DFT-r2SCAN predicts that Ir3Ni7Si4 (C2/m, No. 12) has a unit cell volume of 324.2 Å³ and a number of atoms in the cell of 28.
r2SCAN+U gives MgFe5O9 (P-1) a unit cell volume of 303.3 Å³ and a number of atoms in the cell of 30.
MACE-MPA-0 (machine-learned potential) gives CsKGe2Cl6 (P4/mmm) a unit cell volume of 299.7 Å³, a number of formula units Z of 1 and a volume per atom of 29.97 Å³.
DFT-r2SCAN gives Ni5Ge (Cmme, No. 67) a unit cell volume of 261.1 Å³, a number of atoms in the cell of 24 and a volume per atom of 10.88 Å³.
DFT-r2SCAN gives Ta2RuPt (C2/m) a cell volume of 257.0 Å³ and a number of formula units Z of 4.
DFT-r2SCAN predicts that Nb2TaSiGe5 (C2) has a cell volume V (18 atoms) of 285.2 Å³.
DFT-r2SCAN gives Bi2LaLi (P4/nmm, No. 129) a unit cell volume of 230.3 Å³ and a number of formula units Z of 2.
DFT-r2SCAN predicts that cubic perovskite PbRbF3 has a conventional cell volume of 110.4 Å³ and a number of formula units Z of 1.
DFT-r2SCAN predicts that MoRuGe2 (P21) has a cell volume (8 atoms) of 118.5 Å³.
PET-OMat-S+D3(BJ) (machine-learned potential) gives In3Lu2N5 (Immm, No. 71) a cell volume (20 atoms) of 258.1 Å³.
GFN1-xTB (tight binding) gives MoWSSe3 (P3m1, No. 156) a unit cell volume of 112.4 Å³, a number of formula units Z of 1 and a volume per atom of 18.73 Å³.
DFT-PBE gives SnAg2BaSe4 (I222, No. 23) a conventional cell volume of 473.7 Å³ and a number of formula units Z of 2.
DFT-PBE gives NiIrLaAs2 (P3221, No. 154) a unit cell volume (Z = 3) of 299.7 Å³.
DFT-r2SCAN predicts that Zn3BN3 (P4/mmm) has a conventional cell volume of 72.55 Å³ and a number of formula units Z of 1.
DFT-r2SCAN gives SiB2O5 (I-4, No. 82) a unit cell volume (Z = 4) of 786.9 Å³.
DFT-r2SCAN gives Lu2YH4 (R-3m) a conventional cell volume (hexagonal axes, Z = 3) of 291.7 Å³.
rVV10 gives GaInGe2Te6 (P312, No. 149) a unit cell volume of 320.5 Å³, a number of formula units Z of 1 and a volume per atom of 32.05 Å³.
rev-vdW-DF2 gives Ge4CSi3 (P3m1, No. 156) a cell volume V (Z = 1) of 156.2 Å³ and a volume per atom of 19.53 Å³.
DFT-r2SCAN predicts that Hg4OF6 (P42/nmc, No. 137) has a unit cell volume of 335.5 Å³ and a number of atoms in the cell of 22.
r2SCAN+rVV10 gives Cs2GeI4Br2 (Imm2, No. 44) a unit cell volume (18 atoms) of 703.3 Å³.
PET-MAD-S 1.6 (machine-learned potential) predicts that ZnHfF6 (Fm-3m) has a volume of the conventional unit cell of 517.7 Å³, a number of atoms in the cell of 32 and a volume per atom of 16.18 Å³.
DFT (LDA) gives HfCuGa2 (Cmcm) a unit cell volume of 239.6 Å³ and a number of formula units Z of 4.
DFT-r2SCAN predicts that Fe5SiB2 (I4/mcm) has a volume of the conventional unit cell (32 atoms) of 315.8 Å³ and a volume per atom of 9.870 Å³.
r2SCAN+rVV10 predicts that CrO3 (Ama2, No. 40) has a unit-cell volume of 219.7 Å³ and a number of atoms in the cell of 16.